Compound & Symmetry & System & Functional & Lattice thermal conductivity κ$_L$ of an individual 100 nm crystallite along the a axis [W/(m·K)] & Lattice thermal conductivity along the b axis within a single 100 nm grain [W/(m·K)] & Lattice thermal conductivity along the c axis within a single 100 nm grain [W/(m·K)] \\
\hline
Rb$_2$Pd$_3$S$_4$ & Fmmm & at 600 K & r2SCAN & 1.4 & 1.3 & 0.21 \\